Computed values

Formula  Space group  Theory  Absorptance averaged over the solar spectrum in the opaque limit [%]  Luminous transmittance of a 10 nm thick film [%]  Spectral width of the indefinite-permittivity range [eV]  Average interband dielectric loss factor ε″ over the 800–2500 nm band
ZrCl  R-3m  r²SCAN+rVV10  65  43  0.00  6.4